DFT results

We ran PET-OMat-S (machine-learned potential) on Zr3HfO8 in No. 21 and found that its volume of the unit cell (24 atoms) is 347.5 Å³.